Compound; Symmetry; Theory; Result
Ca2CoAuN; P4/mmm; r2SCAN; "unscreened plasma energy of the conduction electrons 3.77 eV; lowest of the three principal unscreened plasma energies 3.52 eV; ħω of the lowest plasmon 6.68 eV; plasmonic figure of merit −ε′/ε″ at 633 nm 0.01; fraction of incident sunlight absorbed by an opaque specimen 50 %; T_vis of a 10 nm film 39 %"
CMg2Y6; C2/m; r2SCAN; "unscreened plasma energy of the conduction electrons 1.16 eV; lowest of the three principal unscreened plasma energies 0.88 eV; ħω of the lowest plasmon 11.35 eV; plasmonic figure of merit −ε′/ε″ at 633 nm 0.05; fraction of incident sunlight absorbed by an opaque specimen 48 %; T_vis of a 10 nm film 36 %"
NbS4Ti; P2/m; r2SCAN+rVV10; "unscreened plasma energy of the conduction electrons 3.40 eV; lowest of the three principal unscreened plasma energies 1.25 eV; ħω of the lowest plasmon 7.83 eV; interband transition threshold 0.53 eV; fraction of incident sunlight absorbed by an opaque specimen 62 %; T_vis of a 10 nm film 52 %"
B2Fe8YZr; P6/mmm; r2SCAN; "unscreened plasma energy of the conduction electrons 3.58 eV; lowest of the three principal unscreened plasma energies 3.08 eV; ħω of the lowest plasmon 16.15 eV; plasmonic figure of merit −ε′/ε″ at 633 nm 0.03; fraction of incident sunlight absorbed by an opaque specimen 40 %; T_vis of a 10 nm film 21 %"
CuTe2; Pa-3; r2SCAN; "unscreened plasma energy of the conduction electrons 3.31 eV; ħω of the lowest plasmon 17.67 eV; fraction of incident sunlight absorbed by an opaque specimen 48 %; T_vis of a 10 nm film 27 %; mean imaginary part of the interband dielectric function from 800 to 2500 nm 23"
AgBa4Pt; P4/mmm; r2SCAN; "unscreened plasma energy of the conduction electrons 2.81 eV; lowest of the three principal unscreened plasma energies 2.74 eV; ħω of the lowest plasmon 2.43 eV; width Δ(ħω) of the transparency band above the plasmon 0.00 eV; plasmonic figure of merit −ε′/ε″ at 633 nm 1.2; fraction of incident sunlight absorbed by an opaque specimen 45 %"
NdSbTe; P4/nmm; r2SCAN+rVV10; "unscreened plasma energy of the conduction electrons 4.20 eV; lowest of the three principal unscreened plasma energies 1.10 eV; ħω of the lowest plasmon 15.73 eV; fraction of incident sunlight absorbed by an opaque specimen 52 %; T_vis of a 10 nm film 53 %; bandwidth of hyperbolic dispersion 0.43 eV"
Ge2PZn; Pmm2; r2SCAN; "unscreened plasma energy of the conduction electrons 3.60 eV; lowest of the three principal unscreened plasma energies 2.06 eV; ħω of the lowest plasmon 16.25 eV; fraction of incident sunlight absorbed by an opaque specimen 61 %; T_vis of a 10 nm film 45 %; bandwidth of hyperbolic dispersion 0.72 eV"
Bi2CLa2Sc2; I4/mmm; r2SCAN+rVV10; "unscreened plasma energy of the conduction electrons 2.52 eV; lowest of the three principal unscreened plasma energies 2.27 eV; ħω of the lowest plasmon 13.77 eV; fraction of incident sunlight absorbed by an opaque specimen 59 %; T_vis of a 10 nm film 38 %; bandwidth of hyperbolic dispersion 0.00 eV"
La2Ru2In3; P-1; r2SCAN; "unscreened plasma energy of the conduction electrons 2.47 eV; lowest of the three principal unscreened plasma energies 1.89 eV; ħω of the lowest plasmon 12.53 eV; fraction of incident sunlight absorbed by an opaque specimen 48 %; T_vis of a 10 nm film 20 %; bandwidth of hyperbolic dispersion 0.00 eV"
LiScPdIn; F-43m; r2SCAN; "unscreened plasma energy of the conduction electrons 4.09 eV; ħω of the lowest plasmon 1.09 eV; width Δ(ħω) of the transparency band above the plasmon 0.00 eV; fraction of incident sunlight absorbed by an opaque specimen 53 %; T_vis of a 10 nm film 31 %; mean imaginary part of the interband dielectric function from 800 to 2500 nm 4.1"
MgOSc3; Cm; r2SCAN; "unscreened plasma energy of the conduction electrons 1.79 eV; lowest of the three principal unscreened plasma energies 1.45 eV; ħω of the lowest plasmon 9.35 eV; plasmonic figure of merit −ε′/ε″ at 633 nm 0.20; fraction of incident sunlight absorbed by an opaque specimen 46 %; T_vis of a 10 nm film 34 %"